First-principles data

Formula & Space group & Case & Method & Remark & (+/-) charge transition level above the VBM [eV] & (+/-) charge transition level below the CBM [eV] & (-/2-) charge transition level above the VBM [eV] & (-/2-) charge transition level below the CBM [eV] \\
\hline
yttrium molybdate (Y$_2$Mo$_3$O$_{12}$) & P$\bar{4}$2$_1$m, #113 & C$_{O}$ defect, Wyckoff 4e, x = 0.37, y = 0.87, z = 0.69 & HSE & further charges may be stable & 3.40 & 1.63 & 4.29 & 0.74 \\